When Sr2Mg2Ni15 [R-3m] is calculated with DFT (r2SCAN), the net magnetic moment μ is 0.36 Bohr magnetons per atom.